formula & space group & case & functional & result \\
\hline
CdSe (10-10) covered by PdGa5 & - & - & r²SCAN & interfacial energy σ 0.36 J/m2 \\
Ti2NiRuSb2 (titanium nickel ruthenium antimonide) & I-42d & holes & HSE06 + SOC & peak thermoelectric power factor per relaxation time at 300 K for a thermopower magnitude of 100 μV/K or more 15 ×10¹⁰ W/(m K² s) \\